DFT results

1. La3Sc (C2/m): r2SCAN 5d-projected electron count per La site in the occupied bands 2.5, occupied La 5d band centre relative to E$_{F}$ -0.97 eV, 4f-projected electron count per La site in the occupied bands 0.1, occupied La 4f band centre relative to E$_{F}$ -0.59 eV, 3d-projected electron count per Sc site in the occupied bands 1.5, occupied Sc 3d band centre relative to E$_{F}$ -0.76 eV
2. A15 W, for T = 300 K: r2SCAN (remark: metallic, and in good metals electrons carry most of the heat; the lattice part leaves out scattering by electrons, so may be too high) electronic thermal conductivity from the Wiedemann–Franz law at 300 K 58 W/mK, lattice thermal conductivity 69 W/mK, isotopically pure lattice thermal conductivity 79 W/mK, lattice thermal conductivity κ$_{L}$ for 100 nm grains 31 W/mK, lattice thermal diffusivity α$_{L}$ 28 mm²/s, volumetric heat capacity at constant volume 2.45 MJ/(m³ K), anharmonic phonon line width in % of frequency (heat-capacity-weighted average) 0.10 [observed: W (bcc, Im-3m): thermal conductivity 174 W/(m K) (300 K)]
3. Sr$_{2}$CaPd$_{6}$Pt$_{3}$ (R$\bar{3}$m, no. 166): r2SCAN ΔE$_{f}$ -0.58 eV per atom
4. Cu$_{3}$VO$_{3}$Te (R3m, no. 160): r2SCAN ΔE$_{f}$ -0.98 eV per atom
5. TiNiSb (F-43m): HSE06 near-Fermi-level density of states (DOS, window half-width ≈ 0.2 eV) 0.608 states/eV per atom, Fermi velocity averaged over the Fermi surface 4.271 10⁵ m/s
6. Cs2SrThSe4 (P2/m): r2SCAN+rVV10 linear pressure coefficient of E$_{g}$ -38.1 meV/GPa, calculated bandgap volume deformation potential α$_{V}$ 1.30 eV, calculated rate of change of the minimum vertical gap with the natural logarithm of volume 1.68 eV, bulk modulus (K) 34.1 GPa
7. AgCo7Ge8Te8 (P1), (001) surface: r2SCAN surface formation energy 0.49 J m⁻²
8. KNbS$_{2}$ (P6$_{3}$/mmc, no. 194): r2SCAN+rVV10 calculated band-gap energy 0.99 eV